DFT results

Bi4AuMo2ReO16 in No. 1, (1 0 0) face by r2SCAN → ΔE_ads(H2O) at a metal/metalloid cation site -1.21 eV, ΔE_ads(NH3) at a metal/metalloid cation site -2.11 eV